Computed values

hexagonal NaCdP (space group P6_3/mmc, no. 194) by r²SCAN => half-Heusler (C1_b) relative energy E_rel -22 meV per atom